Calculated properties

compound & space group & method & E$_{coh}$ (AFQMC) [eV atom⁻¹] & correlation share of E$_{coh}$ [%] \\
\hline
Ag1 F4 Na1 & C2/m, No. 12 & AFQMC on cohesion (with the RPA's size correction) & 2.93 & 49 \\
As1 Ba2 O1 & I4/m, No. 87 & AFQMC on cohesion (with the RPA's size correction) & 4.37 & 43 \\
Ge2 O6 Pb1 & P$\bar{3}$1m, No. 162 & AFQMC on cohesion (with the RPA's size correction) & 4.69 & 49 \\